r²SCAN predicts that MoTc2Al (Fm-3m) has a cell volume of 231.5 Å³ and a number of formula units Z of 4.